Sr4Cu2O7 [Cmmm] by r2SCAN+rVV10 -> total magnetic moment per formula unit 0.00 μB
U2N2ICl [P4mm] by optPBE-vdW -> total magnetic moment per formula unit 4.00 μB
Lu8Y7TiO18(O2)7 [P1] by DFT (r2SCAN) -> total magnetic moment per formula unit 0.00 μB
CoRu [P4/mmm] by DFT (PBE) (remark: doubtful; another spin order may be lower) -> total magnetic moment per formula unit 0.62 μB
Ag3SnAs7 [P21/m] by DFT (r2SCAN) -> total magnetic moment per formula unit 0.00 μB
rhombohedral La2MnNiO6 [R-3] by WC -> total magnetic moment per formula unit 5.0 μB
LaPtSi2 [Cmcm] by DFT (r2SCAN) -> total magnetic moment per formula unit 0.00 μB
NbBeC [P-6m2] by DFT (r2SCAN) -> total magnetic moment per formula unit 0.00 μB
1T-vanadium ditelluride [P-3m1] by r2SCAN+rVV10 (remark: other calculations of this phase find no net moment) -> total magnetic moment per formula unit 1.30 μB
Cs2MnCl4 [I4/mmm] by DFT (PBEsol) (remark: not the ground state) -> total magnetic moment per formula unit 5.00 μB
CaYCuAs2 [P63mc] by DFT (r2SCAN) -> total magnetic moment per formula unit 0.00 μB
KCu3NiO6 [R-3m] by DFT (r2SCAN) (remark: the magnetic order is undecided) -> total magnetic moment per formula unit 2.00 μB
Ca3ZnZr2Ti2O12 [P42] by DFT (r2SCAN) -> total magnetic moment per formula unit 0.00 μB
CaCo(SeO4)2 [R-3] by r2SCAN+U -> total magnetic moment per formula unit 3.0 μB
InGa7Sb8 [F-43m] by r2SCAN+rVV10 -> total magnetic moment per formula unit 0.00 μB
BaCaPtAs2 [Cmc21] by DFT (r2SCAN) -> total magnetic moment per formula unit 0.00 μB